First-principles data

hexagonal MgF₂ (P6₂22, hexagonal) by DFT (PBEsol) -> cell volume 197.4 Å³, number of atoms in the cell 9
KPuO2(AsO4) (P-1) by r2SCAN meta-GGA -> volume of the unit cell 319.9 Å³, number of formula units Z 2, volume per atom 17.77 Å³
tetragonal Ti₂Re (I4/mmm, tetragonal) by r2SCAN meta-GGA -> cell volume V (6 atoms) 96.24 Å³
monoclinic Cd₂Sn₃O₈ (C2/m, monoclinic) by DFT (PBEsol) -> conventional cell volume 354.4 Å³, number of atoms in the cell 26
zinc-blende AlAs by DFT (PBEsol) -> cell volume V 183.4 Å³, number of atoms in the cell 8
SbInS3 (R3c) by HSE12s -> unit cell volume (hexagonal axes, Z = 6) 763.8 Å³, volume per atom 25.46 Å³
tetragonal ZrTiNbN₃ (I4mm, tetragonal) by HSE12s -> unit cell volume (Z = 2) 127.3 Å³
WRuAg2 (Amm2) by r2SCAN meta-GGA -> unit cell volume 259.1 Å³, number of formula units Z 4, volume per atom 16.19 Å³
orthorhombic InAlSbAs (Pmm2, orthorhombic) by TPSS -> volume of the unit cell 117.0 Å³, number of formula units Z 1
orthorhombic BaIrO₃ (Cmcm, orthorhombic) by r2SCAN meta-GGA -> volume of the conventional unit cell 269.8 Å³, number of atoms in the cell 20, volume per atom 13.49 Å³
monoclinic Zr₂PdSi₂ (C2/m, monoclinic) by BEEF-vdW -> unit cell volume 171.9 Å³, number of formula units Z 2
BaCo2Ge (P63/mmc) by SevenNet-l3i5 (machine-learned potential) -> unit cell volume 166.2 Å³, number of atoms in the cell 8